Q: What does GGA-PBEsol give for orthorhombic B19 nitinol (remark: doubtful: it relaxed to a cell whose proportions differ from the given one's by over 8%)?
A: The unit-cell volume is 51.92 Å³, the number of formula units Z is 2 and the volume per atom is 12.98 Å³.